Calculated properties

Crystal, Symmetry, Theory, Remark, Result
FeTiAs, Pnma, r2SCAN+rVV10, -, largest site-resolved magnetic moment 2.46 μB; magnetization 0.00 T; abs((N_↑ − N_↓)/(N_↑ + N_↓)) at EF 0.0 %; ferromagnetic stabilization energy relative to the lowest competing magnetic order -43 meV per magnetic atom
AgSnF6, P21/c, DFT-r2SCAN, -, largest site-resolved magnetic moment 0.44 μB; magnetization 0.00 T; ferromagnetic stabilization energy relative to the lowest competing magnetic order -74 meV per magnetic atom
BeFe2Si2, P4/mmm, r2SCAN+rVV10, -, largest site-resolved magnetic moment 1.35 μB; magnetization 0.00 T; abs((N_↑ − N_↓)/(N_↑ + N_↓)) at EF 0.0 %; ferromagnetic stabilization energy relative to the lowest competing magnetic order -23 meV per magnetic atom
K2Eu(CO3)2, R-3m, DFT-r2SCAN, -, largest site-resolved magnetic moment 6.73 μB; magnetization 0.50 T; ferromagnetic stabilization energy relative to the lowest competing magnetic order 0.0 meV per magnetic atom
Be26UTh, F432, DFT-r2SCAN, -, largest site-resolved magnetic moment 2.24 μB; magnetization 0.11 T; abs((N_↑ − N_↓)/(N_↑ + N_↓)) at EF 12 %; ferromagnetic stabilization energy relative to the lowest competing magnetic order 6 meV per magnetic atom
Sc5Sb3, P4/nmm, DFT-PBEsol, the magnetic order is undecided, largest site-resolved magnetic moment 0.20 μB; magnetization 0.03 T; abs((N_↑ − N_↓)/(N_↑ + N_↓)) at EF 10 %; ferromagnetic stabilization energy relative to the lowest competing magnetic order 0.0 meV per magnetic atom
Tc2SrNaO6, I-42m, DFT-r2SCAN, -, largest site-resolved magnetic moment 1.09 μB; magnetization 0.00 T; abs((N_↑ − N_↓)/(N_↑ + N_↓)) at EF 0.0 %; ferromagnetic stabilization energy relative to the lowest competing magnetic order -259 meV per magnetic atom
Be2PtCo, Fm-3m, DFT-r2SCAN, -, largest site-resolved magnetic moment 1.00 μB; magnetization 0.00 T; abs((N_↑ − N_↓)/(N_↑ + N_↓)) at EF 0.0 %; ferromagnetic stabilization energy relative to the lowest competing magnetic order -45 meV per magnetic atom
MnAu3, Pmmn, DFT-r2SCAN, -, largest site-resolved magnetic moment 4.31 μB; magnetization 0.76 T; abs((N_↑ − N_↓)/(N_↑ + N_↓)) at EF 22 %; ferromagnetic stabilization energy relative to the lowest competing magnetic order 26 meV per magnetic atom
VCr3N, P4/mmm, DFT-r2SCAN, -, largest site-resolved magnetic moment 2.17 μB; magnetization 0.33 T; abs((N_↑ − N_↓)/(N_↑ + N_↓)) at EF 19 %
Co2NCl, Pna21, r2SCAN+rVV10, -, largest site-resolved magnetic moment 1.89 μB; magnetization 0.00 T
L12 TiCo3, Pm-3m, DFT-r2SCAN, -, largest site-resolved magnetic moment 1.33 μB; magnetization 0.71 T; abs((N_↑ − N_↓)/(N_↑ + N_↓)) at EF 93 %
FeBeNa2F6, Immm, r2SCAN+U, -, largest site-resolved magnetic moment 3.46 μB; magnetization 0.00 T; ferromagnetic stabilization energy relative to the lowest competing magnetic order -1 meV per magnetic atom
AuLa2I2, R-3m, r2SCAN+D3, -, largest site-resolved magnetic moment 0.11 μB; magnetization 0.05 T; abs((N_↑ − N_↓)/(N_↑ + N_↓)) at EF 33 %; ferromagnetic stabilization energy relative to the lowest competing magnetic order 11 meV per magnetic atom
Cr8NiZn, P4mm, DFT-PBE, -, largest site-resolved magnetic moment 1.77 μB; magnetization 0.01 T; abs((N_↑ − N_↓)/(N_↑ + N_↓)) at EF 26 %
K2Mn3V2O10H2, C2/m, r2SCAN+U, -, largest site-resolved magnetic moment 4.18 μB; magnetization 0.00 T; ferromagnetic stabilization energy relative to the lowest competing magnetic order -40 meV per magnetic atom
CoMnH3, Pm-3m, DFT-r2SCAN, -, largest site-resolved magnetic moment 3.92 μB; magnetization 0.00 T; abs((N_↑ − N_↓)/(N_↑ + N_↓)) at EF 0.0 %; ferromagnetic stabilization energy relative to the lowest competing magnetic order -93 meV per magnetic atom
NiCa2N2, I4/mmm, r2SCAN+rVV10, -, largest site-resolved magnetic moment 1.09 μB; magnetization 0.00 T; ferromagnetic stabilization energy relative to the lowest competing magnetic order -63 meV per magnetic atom
Ba2CuFeO5, P4/mmm, r2SCAN+U, -, largest site-resolved magnetic moment 3.84 μB; magnetization 0.00 T; ferromagnetic stabilization energy relative to the lowest competing magnetic order -67 meV per magnetic atom
UNBr, P63/mmc, r2SCAN+rVV10, -, largest site-resolved magnetic moment 1.50 μB; magnetization 0.00 T
thortveitite-type Cu2P2O7, -, DFT-PBE, -, largest site-resolved magnetic moment 0.60 μB; magnetization 0.00 T; ferromagnetic stabilization energy relative to the lowest competing magnetic order -47 meV per magnetic atom
PdIrCo6, Fm-3m, DFT-r2SCAN, -, largest site-resolved magnetic moment 2.12 μB; magnetization 1.59 T; abs((N_↑ − N_↓)/(N_↑ + N_↓)) at EF 57 %; ferromagnetic stabilization energy relative to the lowest competing magnetic order 153 meV per magnetic atom
Sr2GeTcO6, P4/mcc, r2SCAN+rVV10, -, largest site-resolved magnetic moment 1.49 μB; magnetization 0.00 T; ferromagnetic stabilization energy relative to the lowest competing magnetic order -206 meV per magnetic atom
Ni5K6F24, R-3m, r2SCAN+U, -, largest site-resolved magnetic moment 1.76 μB; magnetization 0.00 T; ferromagnetic stabilization energy relative to the lowest competing magnetic order -3 meV per magnetic atom